DFT results

YZn<sub>3</sub>Co<sub>2</sub> (#65); PET-OMat-S (machine-learned potential); volume of the unit cell (Z = 2): 186.7 Å³